crystal; symmetry; method; Cr-site Vzz [×10²¹ V/m²]; EFG asymmetry parameter η at the Cr site; Cr quadrupolar coupling magnitude [MHz]; highest nuclear quadrupole resonance frequency of chromium [MHz]; P-site Vzz [×10²¹ V/m²]; EFG asymmetry parameter η at the P site
CrO(PO4); Cc; r2SCAN+U; 11.6; 0.17; 42.0; 21.1; 0.91; 0.75